Simulation summary

FrK2Au3Sb2 (R-3m) | r²SCAN+rVV10 | field gradient Vzz (Sb) 1.66 ×10²¹ V/m² | field gradient's asymmetry (Sb) 0.00 | quadrupole coupling size (Sb) 21.8 MHz | highest NQR line (Sb) 6.54 MHz
(110)-oriented Na<sub>2</sub>Mg<sub>2</sub>FeH<sub>8</sub> surface (Pbam, orthorhombic), H-terminated, with 2 Na beneath | DFT (r2SCAN) | filled surface states above valence top 0.18 eV | tensile surface stress averaged over directions 0.6 N/m